Calculated properties

compound	space group	case	method	remark	result
NaAlSi	P4/nmm	holes	r2SCAN with spin–orbit coupling	The undoped crystal's own electrons and holes change the coefficient by 10 μV/K or more up to 10²¹ per cm³ at 300 K, up to 10²¹ at 600 K and up to 10²¹ at 900 K, and the second set's often at heavier doping and lower temperature too. Those values hang on the overlap, and on giving electrons and holes the same relaxation time. r2SCAN can close a real gap. HSE06 gives these bands no gap	900 K Seebeck coefficient when doped to 1e+18 carriers per cubic centimeter 55 μV K⁻¹; 900 K Seebeck coefficient when doped to 1e+19 carriers per cubic centimeter 55 μV K⁻¹; 900 K Seebeck coefficient when doped to 1e+20 carriers per cubic centimeter 61 μV K⁻¹; 900 K Seebeck coefficient when doped to 1e+21 carriers per cubic centimeter 65 μV K⁻¹
PrCoGe	P4/nmm	-	r2SCAN	4f moments left out	volume scaling exponent of the magnetic moment 1.04; bulk modulus (K) 71.7 GPa
(010) GaIn3LiP3TeS surface	No. 44	-	r2SCAN+rVV10	-	surface formation energy 0.72 J m-2
CuAu3Zn2	Cmmm	-	r2SCAN	-	ħω_p (intraband, unscreened) 8.79 eV; lowest principal unscreened plasma frequency 8.65 eV; localized surface plasmon resonance quality factor −ε1/ε2 at 633 nm 4.6; solar energy absorption of an opaque layer 17 %; visible light transmittance of a 10 nm film 50 %; hyperbolic spectral bandwidth Δ(ħω) 0.00 eV
Al2Pt5La	No. 71	-	r2SCAN	-	elastic shear modulus 62.4 GPa; modulus of elasticity 166 GPa; Poisson coefficient 0.33; ρ_calc 13.8 g/cm^3; bulk modulus (K) 162 GPa; universal anisotropy index (5G_V/GR + KV/KR − 6) 0.35
RhGaO3	No. 148	-	r2SCAN	-	average on-site force constant of Ga 247 N/m; average on-site force constant of Rh 515 N/m; average on-site force constant of O 247 N/m
Pt12FeY3	No. 123	-	r2SCAN	-	Vzz(Fe) -1.44 ×10²¹ V/m²; η of the EFG at Fe 0.00
In4Se3	R-3m	-	optB86b-vdW	-	average volume per atom 26.4 Å^3/atom
Ba3FeNb2O9	C2/m	-	r2SCAN+U	-	hole effective mass at 4 degrees from the crystallographic a direction 3.3 m_0; m*h,b 10 m_0; mh* (4° from c*) 49 m_0
Ru2CoCr	No. 123	-	r2SCAN	-	Cr-3d N(EF) per eV per Cr atom 0.77; Co-3d N(EF) per eV per Co atom 0.66; Ru-4d N(EF) per eV per Ru atom 0.89
ZnNd2BaO5	No. 140	-	r2SCAN	-	max. phonon frequency 673 cm⁻¹; zone-center wavenumber νLO of the highest longitudinal mode 657 cm⁻¹; arithmetic mean of the phonon frequencies 261 cm⁻¹; ΘD from the first moment of the phonon DOS 500 K; widest phononic band gap 59 cm⁻¹; zero-point energy correction 48.5 meV per atom
Zr3GeO8	No. 121	at 300 K	r2SCAN	-	phononic part of the thermal conductivity for heat flow along the crystallographic a axis 4.9 W/(m K); lattice thermal conductivity along the b axis 4.9 W/(m K); κL,c 4.0 W/(m K)
LaCoSn5	P4/mmm	-	r2SCAN	-	calculated band gap with SOC 0.00 eV
BaMnPF	P4/nmm	at 600 K	r2SCAN	-	phononic part of the thermal conductivity for heat flow along the crystallographic a axis 4.0 W/(m K); lattice thermal conductivity along the b axis 4.0 W/(m K); κL,c 2.2 W/(m K)
MoCr2SiO6	No. 1	-	r2SCAN+U	-	rms displacement of Si along the a axis at 298 K 0.055 Å; r.m.s. amplitude of vibration of silicon parallel to the b axis at 298 K 0.057 Å; square root of the c-axis mean-square displacement (MSD) of Si at 298 K 0.055 Å; rms displacement of O along the a axis at 298 K 0.065 Å; r.m.s. amplitude of vibration of oxygen parallel to the b axis at 298 K 0.065 Å; square root of the c-axis mean-square displacement (MSD) of O at 298 K 0.068 Å
Pt2Sr3O6	No. 15	-	r2SCAN	-	root-mean-square displacement of Sr along one axis at 298 K 0.081 Å; root-mean-square displacement of Pt along one axis at 298 K 0.063 Å; root-mean-square displacement of O along one axis at 298 K 0.085 Å
Al2Li2Se3Te	No. 5	-	r2SCAN	-	lowest zone-center optical phonon frequency (negative if imaginary) 72.18 cm⁻¹; average high-frequency dielectric constant 4.865; mean long-wavelength refractive index 2.206
La3MnGaSe7	P63	-	r2SCAN+rVV10	-	magnetic moment per atom 0.00 μ_B/atom
PbS2	I4/mcm	electrons	r2SCAN with spin–orbit coupling	The undoped crystal's own electrons and holes change the coefficient by 10 μV/K or more up to 10¹⁹ per cm³ at 300 K, up to 10¹⁹ at 600 K and up to 10²⁰ at 900 K, and the second set's often at heavier doping and lower temperature too. Those values hang on the gap, and on giving electrons and holes the same relaxation time. r2SCAN usually makes a gap too narrow. HSE06 gives these bands a gap of 0.25 eV	peak thermoelectric power factor per relaxation time at 300 K 6.7 ×10¹⁰ W/(m K² s); peak thermoelectric power factor per relaxation time at 600 K 17 ×10¹⁰ W/(m K² s); peak thermoelectric power factor per relaxation time at 900 K 29 ×10¹⁰ W/(m K² s)
B14Se5	Cm	-	HSE06	-	calculated minimum direct energy gap 3.11 eV; calculated band gap with SOC 2.90 eV
In6Mg5	No. 12	-	r2SCAN	-	average QTAIM charge of Mg 1.36 e; average QTAIM charge of In -1.14 e
Ba2RhIr	R3m	-	r2SCAN+rVV10	-	imaginary part of the dielectric constant due to interband transitions at 3 eV 13; imaginary part of the dielectric constant due to interband transitions at 5 eV 4.2
W2CaO6	No. 12	-	r2SCAN+U and HSE06	-	frequency of the strongest IR mode 528 cm⁻¹; IR intensity of the most intense mode 2222 km/mol; summed IR intensity ΣI_IR 9082 km/mol; ωLO,max 774 cm⁻¹
Ga3Co4Fe	No. 166	-	r2SCAN	-	distance between the nearest cobalt and gallium atoms 2.43 Å; distance between the nearest iron and cobalt atoms 2.47 Å